- SnMgK<sub>2</sub>I<sub>6</sub> (R3): r2SCAN+rVV10 unit cell volume (hexagonal axes, 30 atoms) 1261 Å³